[the study of adsorption in HSE06 (starting from r2SCAN's structures)] Be1 Hg1 Te2 in #122, (102) slab: HSE06 ΔE_ads(O) = 0.72 eV, HSE06 ΔE_ads(S) = 0.38 eV, ΔΔE_ads(O − S) from HSE06 hybrid DFT = 0.35 eV